Calculated properties

[r2SCAN+rVV10] SbZr [#194]: quadrupole coupling size (Sb) = 37.3 MHz, highest NQR line (Sb) = 11.2 MHz
[DFT-HSE06] ClNa2ORb [#127]: energy of formation = -1.42 eV/atom